Calculated properties

With DFT (r2SCAN), we obtain for Zn13AlO14 (P3) a conventional cell volume (Z = 1) of 330.4 Å³.
Calculations on Li4CaCdO4 (P-3m1) with DFT (r2SCAN) yield a volume of the conventional unit cell (Z = 1) of 102.5 Å³.
With DFT (PBEsol), we obtain for InAlSb2 (P-4m2) a unit cell volume of 127.3 Å³ and a number of formula units Z of 1.
Calculations on monoclinic CrP4 (chromium tetraphosphide) (C2/c, #15) with DFT (r2SCAN) yield a unit cell volume of 311.8 Å³ and a number of formula units Z of 4.